Calculated properties

compound; space group; system; method; remark; result
Ti-Pd-Pt-In compound TiPdPtIn; No. 216; -; DFT-r2SCAN; -; "mean Bader charge on titanium atoms 1.56 e; mean Bader charge on palladium atoms -0.76 e; mean Bader charge on platinum atoms -1.41 e; mean Bader charge on indium atoms 0.61 e"
Li2TeCl6; P-31m; -; DFT-HSE06; -; calculated monolayer band gap 3.80 eV
rubidium gold bromide Rb2AuBr7; No. 139; -; r2SCAN+rVV10; -; "n-type DOS effective mass 1.4 mₑ; electron effective density of states (Nc) at 300 K 4e+19 per cm³; splitting between the lowest and second-lowest conduction bands 0.69 eV; hole eff. mass 0.51 mₑ; valence band DOS mass 4.5 mₑ; N_V (300 K) 2.4e+20 per cm³"
tetragonal perovskite SrZrO3; -; V_O defect, 4a site (0, 0, 0.25), most favorable growth conditions for the defect; r2SCAN with HSE06 band edges; "further charges may be stable; The perfect crystal gains by a distortion that a defect or a carrier set off in another calculation, so it is probably unstable at 0 K, and these numbers are for the undistorted form"; defect formation energy at mid-gap -1.73 eV
ordered SrS0.2Se0.8; No. 139; at 4 GPa; DFT-r2SCAN; -; volume 28.1 Å^3/atom
ordered GaSe0.75S0.25; No. 8; -; HSE06+D3(BJ); -; volume 22.9 Å^3/atom
vanadium molybdenum germanide VMo5Ge2; No. 115; -; DFT-r2SCAN; -; ΔE_f -0.23 eV/atom
francium indium oxide FrInO2; No. 122; uniaxially strained by +1% along [100]; DFT-PBEsol; -; volume 21.3 Å^3/atom
Hf-Mn compound Hf2Mn; No. 227; -; DFT-r2SCAN; -; "V_zz(Mn) 1.10 ×10²¹ V/m²; EFG asymmetry parameter η at the Mn site 0.52; magnitude of the Mn quadrupole coupling constant 8.77 MHz; highest-frequency Mn NQR line 2.51 MHz"
sodium zinc chloride NaZnCl3; No. 148; -; DFT-r2SCAN; -; wavenumber of the lowest-lying optical phonon at the Brillouin zone centre (negative if imaginary) 73.07 cm-1
Ga3AlAsN3; No. 6; -; DFT-r2SCAN; -; ΔE_f -0.45 eV/atom
Cr-Ru-Ir compound Cr2Ru5Ir; No. 38; -; DFT-r2SCAN; -; "ρλ along the worst axis 11.8 ×10⁻¹⁶ Ω m²; spin polarization of the current 22 %"
BiScO3; R3c; Fe on Sc's site; r2SCAN with HSE06 band edges; further charges may be stable; "charge-state transition level (2+/0) referenced to the VBM 1.11 eV; charge-state transition level (2+/0) under the CBM 3.18 eV; charge-state transition level (0/-) referenced to the VBM 3.05 eV; charge-state transition level (0/-) under the CBM 1.24 eV; charge-state transition level (-/3-) referenced to the VBM 3.81 eV; charge-state transition level (-/3-) under the CBM 0.48 eV"
indium selenide In2Se3; No. 164; conduction-band electrons; r2SCAN + spin-orbit coupling; The undoped crystal's own electrons and holes change the coefficient by 10 μV/K or more up to 10¹⁸ per cm³ at 300 K, up to 10¹⁹ at 600 K and up to 10²⁰ at 900 K, and the second set's often at heavier doping and lower temperature too. Those values hang on the gap, and on giving electrons and holes the same relaxation time. r2SCAN usually makes a gap too narrow. HSE06 gives these bands a gap of 0.60 eV; "maximum power factor per unit relaxation time (PF/τ) at 300 K 7.3 ×10¹⁰ W/(m K² s); maximum power factor per unit relaxation time (PF/τ) at 600 K 20 ×10¹⁰ W/(m K² s); maximum power factor per unit relaxation time (PF/τ) at 900 K 34 ×10¹⁰ W/(m K² s)"
KVOF3; Pnma; at 300 K; r2SCAN+U; -; "third- to second-order force ratio F_3/F_2 in percent at classical thermal displacements 19; percentage share of four-phonon interactions in the scattering of heat-conducting phonons 17; percentage of lattice thermal conductivity from wave-like tunnelling 32"
cubic Zr2C; No. 227; -; DFT-r2SCAN; -; "elastic constant C11 189 GPa; elastic constant C12 106 GPa; elastic constant C44 105 GPa"
CdAl4O7; C2/c; -; DFT-r2SCAN; -; volume 12.2 Å^3/atom
Na7CuTa4Sb4O24; No. 81; -; DFT-r2SCAN; -; total magnetic moment per atom 0.00 μ_B/atom
KTlPdBr6; C2; -; r2SCAN+rVV10; -; "potassium 3p occupation number per atom 6.0; K 3p-band center vs. VBM (occupied states) -12.68 eV; thallium 6s occupation number per atom 1.2; Tl 6s-band center vs. VBM (occupied states) -6.13 eV; thallium 6p occupation number per atom 1.4; palladium 4d occupation number per atom 8.9"
I4/mmm WSi2(001) on Fm-3m GdSb(100); -; -; r2SCAN+rVV10; -; "work per unit area to separate the interface into two free surfaces 2.09 J/m2; shortest interatomic distance across the interface 3.03 Å; CPD 0.60 eV"
MgSbSe2I; C2/m; -0.8% uniaxial strain along [100]; DFT-PBEsol; without LO-TO splitting; maximum zone-center phonon frequency (no LO-TO splitting) 272 cm-1
thallium vanadium selenide Tl3VSe4; No. 217; Tl_Se defect; r2SCAN+rVV10 with HSE06 band edges; -; "0–0 transition energy for electron capture starting from charge state +2 1.22 eV; Franck–Condon relaxation energy on electron trapping by the +2 charge state 0.23 eV; mean phonon energy of the q → q − 1 electron-capture transition with q = +2 23 meV; classical electron capture barrier for charge state +2 1.09 eV; photoluminescence peak energy for radiative recombination of a conduction-band electron with the defect in charge state +2 0.99 eV; 300 K emission peak width (FWHM) for capture of a CBM electron by the +2 charge state 0.26 eV"
sodium silver manganese telluride NaAgMnTe2; No. 156; -; r2SCAN+rVV10; -; "elastic constant C11 57.4 GPa; elastic constant C12 27.7 GPa; elastic constant C13 19.0 GPa; elastic constant C33 45.3 GPa; elastic constant C44 12.2 GPa; elastic constant C14 2.6 GPa"
C9H9ClCuN5; No. 2; -; r2SCAN+rVV10; -; ΔE(VB1–VB2) 0.01 eV